DFT results

crystal	symmetry	case	functional	median τph (heat carriers, highest-κ direction) [ps]
RbLi2Ga2(BO3)3	P2/c	at 300 K	DFT-r2SCAN	5.8